crystal	space group	functional	result
C19H15N2P	P-1, no. 2	r2SCAN+rVV10	C 2p orbital occupancy per atom 2.9; occupied C 2p band center relative to the valence band maximum -4.96 eV; H 1s orbital occupancy per atom 0.7; occupied H 1s band center relative to the valence band maximum -6.11 eV; P 3p orbital occupancy per atom 2.6; occupied P 3p band center relative to the valence band maximum -3.16 eV
ScErO2Se	P21/m, no. 11	r²SCAN	Er 5d orbital occupancy per atom 1.4; occupied Er 5d band center relative to the valence band maximum -3.66 eV; Sc 3d orbital occupancy per atom 1.3; occupied Sc 3d band center relative to the valence band maximum -3.61 eV; O 2p orbital occupancy per atom 4.9; occupied O 2p band center relative to the valence band maximum -3.70 eV
C6H6N4O3Pb	P-1, no. 2	r2SCAN+rVV10	Pb 6s orbital occupancy per atom 1.9; occupied Pb 6s band center relative to the valence band maximum -5.52 eV; Pb 6p orbital occupancy per atom 1.0; occupied Pb 6p band center relative to the valence band maximum -3.66 eV; C 2p orbital occupancy per atom 2.6; occupied C 2p band center relative to the valence band maximum -5.38 eV
Zn3PtSr2Ge4	P-4m2, no. 115	r²SCAN	Pt 5d orbital occupancy per atom 9.1; band center ε_5d − EF of occupied Pt states -3.36 eV; Zn 3d orbital occupancy per atom 9.9; band center ε_3d − EF of occupied Zn states -7.69 eV; Ge 4s orbital occupancy per atom 1.7; band center ε_4s − EF of occupied Ge states -8.58 eV
SmHP4O12	P-1, no. 2	r²SCAN	Sm 5d orbital occupancy per atom 1.1; occupied Sm 5d band center relative to the valence band maximum -3.19 eV; H 1s orbital occupancy per atom 0.4; occupied H 1s band center relative to the valence band maximum -7.41 eV; P 3p orbital occupancy per atom 1.1; occupied P 3p band center relative to the valence band maximum -5.54 eV
Pb2TlLiBr6	R3, no. 146	r2SCAN+rVV10	Tl 6s orbital occupancy per atom 2.0; occupied Tl 6s band center relative to the valence band maximum -3.52 eV; Tl 6p orbital occupancy per atom 0.8; Pb 6s orbital occupancy per atom 2.0; occupied Pb 6s band center relative to the valence band maximum -6.69 eV; Pb 6p orbital occupancy per atom 1.4
SnGeTe2	R-3m, no. 166	r2SCAN+rVV10	Te 5s orbital occupancy per atom 1.8; occupied Te 5s band center relative to the valence band maximum -11.76 eV; Te 5p orbital occupancy per atom 4.2; occupied Te 5p band center relative to the valence band maximum -3.34 eV
GaNiNb4	P4/mcc, no. 124	r²SCAN	Ga 4p orbital occupancy per atom 2.4; band center ε_4p − EF of occupied Ga states -2.94 eV
Sn3Pd2La	Pbcm, no. 57	r²SCAN	Sn 5s orbital occupancy per atom 1.4; band center ε_5s − EF of occupied Sn states -7.42 eV; Sn 5p orbital occupancy per atom 2.6; band center ε_5p − EF of occupied Sn states -2.92 eV
BiSn2Au4Sb	I4/mmm, no. 139	r²SCAN	Bi 6s orbital occupancy per atom 1.9; band center ε_6s − EF of occupied Bi states -11.06 eV; Bi 6p orbital occupancy per atom 3.2; band center ε_6p − EF of occupied Bi states -3.36 eV; Sb 5s orbital occupancy per atom 1.9; band center ε_5s − EF of occupied Sb states -9.30 eV
Rb2Cr2O9As2	Pnma, no. 62	r2SCAN+U	As 4p orbital occupancy per atom 1.2; occupied As 4p band center relative to the valence band maximum -5.77 eV; O 2p orbital occupancy per atom 5.0; occupied O 2p band center relative to the valence band maximum -3.54 eV
Al2Ag2Se3S	C2, no. 5	r²SCAN	Ag 4d orbital occupancy per atom 9.9; occupied Ag 4d band center relative to the valence band maximum -2.85 eV; Al 3p orbital occupancy per atom 1.6; Se 4p orbital occupancy per atom 4.7; occupied Se 4p band center relative to the valence band maximum -2.64 eV; S 3p orbital occupancy per atom 4.8
C26H30I6N4S2	P-1, no. 2	r2SCAN+rVV10	S 3p orbital occupancy per atom 3.6; occupied S 3p band center relative to the valence band maximum -3.96 eV; I 5p orbital occupancy per atom 5.2; occupied I 5p band center relative to the valence band maximum -1.10 eV
RhUSi	Pnma, no. 62	r²SCAN	Si 3p orbital occupancy per atom 2.5; band center ε_3p − EF of occupied Si states -3.33 eV
Ag2I2Cl5	C2/m, no. 12	r2SCAN+rVV10	Ag 4d orbital occupancy per atom 9.7; band center ε_4d − EF of occupied Ag states -3.20 eV; I 5p orbital occupancy per atom 4.6; band center ε_5p − EF of occupied I states -2.74 eV; Cl 3p orbital occupancy per atom 5.4; band center ε_3p − EF of occupied Cl states -2.90 eV
Zn5Ni4Sc2	Fmmm, no. 69	r²SCAN	Sc 3d orbital occupancy per atom 2.0; band center ε_3d − EF of occupied Sc states -1.86 eV; Ni 3d orbital occupancy per atom 9.0; band center ε_3d − EF of occupied Ni states -1.66 eV; Zn 3d orbital occupancy per atom 10; band center ε_3d − EF of occupied Zn states -7.47 eV